Q: What does r2SCAN+D3(BJ) give for tantalum tungsten vanadium germanide (TaWV<sub>2</sub>Ge<sub>2</sub>) (P4mm) (remark: doubtful: the cell and its end members may not have kept one structure)?
A: The energy of mixing from TaVGe and WVGe in the P4/nmm structure is 3.269 meV/atom.